Computed values

Er3Si5 on top of Si(001), with Se segregation was studied in r2SCAN with HSE06 band edges (remark: this method failed its lab check; 4f levels left out), where its electron barrier equals 0.27 eV and its hole barrier equals 0.85 eV. Po2Te3 [R-3m, rhombohedral] (start: r²SCAN) was studied in G0W0 from r2SCAN, where its lifetime of electrons at 2 eV by G0W0 equals 5.3 fs, its inelastic mean free path of electrons at 2 eV by G0W0 equals 5.3 nm, its lifetime of holes at 2 eV by G0W0 equals 5.7 fs, its inelastic mean free path of holes at 2 eV by G0W0 equals 8.6 nm and its inelastic mean free path of electrons at 5 eV by G0W0 equals 6.0 nm. Within HSE06 hybrid DFT, C on P's site in AgGeSiP3 [Cm] (site 2a at 0.82 0 0.58) is found to have a transition level above valence band (0/-1) of 0.04 eV and a transition level below conduction band (0/-1) of 0.27 eV. melt-quenched amorphous Sn19Zn12.4In7.4O61.3 was studied in r2SCAN meta-GGA (remark: a learned potential made the glass), where its static dielectric constant equals 14.408. Hf7Co2As2 [Imm2, orthorhombic] was studied in r2SCAN meta-GGA, where its interband ε2 (0.5 eV) equals 52, its interband ε2 (0.75 eV) equals 27, its interband ε2 (1 eV) equals 31, its interband ε2 (1.25 eV) equals 26, its interband ε2 (1.5 eV) equals 22 and its interband ε2 (2 eV) equals 19. Within r2SCAN meta-GGA, Ti3Ru2Zn [P4/mmm] is found to have a resistivity times mean free path along worst axis of 36.1 ×10⁻¹⁶ Ω m². Within r2SCAN meta-GGA, SrPdGe3 [I4mm, tetragonal] is found to have an electron phonon coupling lambda of 0.51, a three lowest branches share of lambda of 33 %, a superconducting temperature of 1.1 K, a superconducting temperature anisotropic of 1.1 K, a superconducting temperature by McMillan's formula of 1.2 K and a superconducting temperature by Allen and Dynes formula of 1.2 K. As measured, it has a superconducting temperature of 1.5 K (BaNiSn3 type, polycrystal, resistivity). Within r2SCAN+U, LaCr(PO4)2 [P-3, trigonal] (at 300 K) is found to have a lattice thermal conductivity within one 100 nm grain (a) of 2.5 W/(m K), a lattice thermal conductivity within one 100 nm grain (b) of 2.5 W/(m K) and a lattice thermal conductivity within one 100 nm grain (c) of 2.0 W/(m K). Within r2SCAN meta-GGA, HfRhCuAl [F-43m, cubic] is found to have a computed band gap of 0.00 eV. Within r2SCAN meta-GGA, Sm2Mn3Sb4S12 [P-1] is found to have an elastic constant (C11) of 93.7 GPa, an elastic constant (C12) of 26.5 GPa, an elastic constant (C13) of 24.6 GPa, an elastic constant (C22) of 73.1 GPa, an elastic constant (C23) of 29.3 GPa and an elastic constant (C33) of 83.8 GPa. Within r2SCAN meta-GGA, WCoP [Pnma] is found to have a resistivity times mean free path along worst axis of 43.9 ×10⁻¹⁶ Ω m². Within MACE-MPA-0 (machine-learned potential), Hf2InN [R-3m] (remark: without LO-TO splitting) is found to have a highest zone-center phonon of 353 cm-1. InFeVBr6 [P312] was studied in DFT (PBEsol) (remark: not the ground state), where its formation energy equals -0.76 eV/atom. Sr2Au3Si [R-3m, rhombohedral] was studied in r2SCAN meta-GGA, where its volume equals 22.0 Å³/atom. Mg5SeS4 [I4/mmm, tetragonal] (at 600 K) was studied in r2SCAN meta-GGA, where its frequency below which heat is carried in 100 nm grains (50%) equals 109 cm-1 and its frequency below which heat is carried in 100 nm grains (90%) equals 234 cm-1. La on Zr's site next to Sr on Hf's site in HfZrO4 [Pc] (an ordered alloy) was studied in HSE06 hybrid DFT (remark: shallow levels aren't counted), where its lowest stable charge equals -3 e. Within r2SCAN meta-GGA, Ti3NiIr2InAl2 [Amm2, orthorhombic] is found to have a resistivity times mean free path along worst axis of 165 ×10⁻¹⁶ Ω m². Within r2SCAN+D3(BJ), CdMgSSe [Pm, monoclinic] is found to have a formation energy of -1.18 eV/atom. Within r2SCAN meta-GGA, Y2NiGe6 [Cmce, orthorhombic] is found to have a shear modulus of 72 GPa and a Young's modulus of 174 GPa. Rb5AuO2 [Cmcm] was studied in r2SCAN+rVV10, where its nearest neighbours (Rb–O) equals 2.61 Å and its nearest neighbours (Rb–Au) equals 3.45 Å. BaIn2Ga2 [I4/mmm, tetragonal] was studied in r2SCAN meta-GGA, where its bulk modulus equals 44 GPa. C17H16N2S3 [P-1, triclinic] was studied in r2SCAN+rVV10, where its nearest neighbours (C–H) equals 1.08 Å, its nearest neighbours (C–N) equals 1.36 Å, its nearest neighbours (C–C) equals 1.37 Å and its nearest neighbours (C–S) equals 1.67 Å. Within r2SCAN meta-GGA, LaRhSb2 [P4/nmm, tetragonal] is found to have a formation energy of -0.95 eV/atom. TiTaC [R3m, rhombohedral] was studied in PBEsol+DMFT, where its largest lasting moment of a d shell in the paramagnet equals 0.108 μB, its largest instantaneous moment of a d shell equals 1.562 μB and its mass enhancement of the quasiparticles equals 1.069.